| formula | space group | theory | elastic stiffness constant C11 [GPa] | elastic stiffness constant C12 [GPa] | elastic stiffness constant C13 [GPa] | elastic stiffness constant C33 [GPa] | elastic stiffness constant C44 [GPa] | elastic stiffness constant C66 [GPa] |
|---|---|---|---|---|---|---|---|---|
| yttrium palladium copper silicide (YPdCuSi2) | I-4m2, no. 119 | r²SCAN | 215 | 68.5 | 106 | 224 | 80.0 | 60.2 |